Simulation summary

According to r2SCAN, HfNa2TeO6 in P-31c has a mass density of 5.47 g/cm³ and a cohesive energy Ec of 4.96 eV/atom.

According to r2SCAN, Na2TlBiI4Br2 in P1 has a mass density of 4.725 g/cm³, a mean distance to the closest neighbouring atom of 3.026 Å, a lattice parameter a of 7.811 Å, a cell parameter along the b axis of 7.898 Å, a c lattice constant of 8.560 Å and an average bond length from I to its 4 closest atoms of 3.251 Å.

At the r2SCAN+D3(BJ) level, GaSeF in C2/m shows a mass density of 4.867 g/cm³, a mean distance to the closest neighbouring atom of 2.039 Å, a cell parameter along the b axis of 3.747 Å, a c lattice constant of 5.354 Å, a β (conventional cell) of 113.5 degrees and a d_avg (Ga site to first-shell neighbours) of 1.834 Å.

At the r2SCAN level, Zr3GeC2 in P63/mmc shows a mass density of 6.64 g/cm³, a decomposition energy ΔEd (compound minus competing phases) of 0 meV per atom, a cohesive energy Ec of 7.00 eV/atom and a density of states at the Fermi level of 0.26 per eV per atom.